* MoSi2-type PdTi2: GAM DOS within ~0.4 eV of E_F 0.813 states/eV per atom
* AgGa3Sr [I4mm, No. 107]: MACE-MPA-0 (machine-learned potential) (remark: without LO-TO splitting) highest optical phonon frequency at Γ 167 cm-1
* CaVO3 [C2/c]: r2SCAN+U mean Bader effective charge Q_B of Ca 1.61 e, mean Bader effective charge Q_B of V 2.21 e, mean Bader effective charge Q_B of O -1.28 e
* FeHfIr2 [P4/mmm, No. 123]: PBEsol lowest optical phonon frequency at Γ (imaginary shown as negative) 126.5 cm-1